Calculated properties

IrMo7 intermetallic (space group Fm-3m, no. 225); PBEsol+DMFT; Sommerfeld coefficient γ 25.472 mJ/(mol K²)
Pt7Ni4 intermetallic (space group P-1, no. 2), -2% biaxial strain in the (010) plane; PBEsol+DMFT; Sommerfeld coefficient γ 74.54 mJ/(mol K²)
WCo3 intermetallic (space group R-3m, no. 166); PBEsol+DMFT; Sommerfeld coefficient γ 16.628 mJ/(mol K²)
Pd3In (space group R-3m); PBEsol+DMFT; Sommerfeld coefficient γ 4.848 mJ/(mol K²)
Co3Pt2Cu intermetallic (space group C2/m, no. 12); PBEsol+DMFT; Sommerfeld coefficient γ 131.40 mJ/(mol K²)
LaNiPdAs2 (space group I-4m2), +1.5% biaxial strain in the (110) plane, other dimensions held; PBEsol+DMFT; Sommerfeld coefficient γ 5.225 mJ/(mol K²)
Ga2Cu4AgLiS8 (space group Amm2, no. 38); PBEsol+DMFT; Sommerfeld coefficient γ 24.29 mJ/(mol K²)
Mn3Fe2Ni2 (space group Imm2), at 20 GPa; PBEsol+DMFT; Sommerfeld coefficient γ 36.603 mJ/(mol K²)
TiRuFeAl intermetallic (space group F-43m, no. 216), (110) facet, 8.4 Å film; PBEsol+DMFT; Sommerfeld coefficient γ 20.844 mJ/(mol K²)
RhPt2Zn intermetallic (space group C2/m, no. 12); PBEsol+DMFT; Sommerfeld coefficient γ 7.520 mJ/(mol K²)
Fe3Mo (space group Pm-3n); PBEsol+DMFT; Sommerfeld coefficient γ 53.48 mJ/(mol K²)
HfWNbC3 (space group P3m1); PBEsol+DMFT; Sommerfeld coefficient γ 5.022 mJ/(mol K²)